Calculated properties

| Compound | Space group | Case | Theory | Remark | Result |
|---|---|---|---|---|---|
| M-type yttrium orthotantalate | - | substitutional potassium impurity at the yttrium site (K$_{\mathrm{Y}}$), 1 in 8 | DFT-PBEsol | doubtful: the moment doesn't fit the electron count, so bands are partly filled on this k-mesh | net spin magnetisation per cell 1.833 Bohr magnetons; largest atomic spin magnetic moment 0.128 Bohr magnetons |
| α-Ta2C | P-3m1 | Ta 4f core level, reference: tantalum, in space group 229 | DFT (r2SCAN) | - | binding energy relative to the Fermi level 22.82 eV; XPS chemical shift 1.22 eV; initial-state contribution to the binding energy shift 0.94 eV; final-state contribution to the CLS 0.27 eV |